RhCoCaB2 in I-4m2, No. 119 | r²SCAN | average volume per atom: 14 Å^3/atom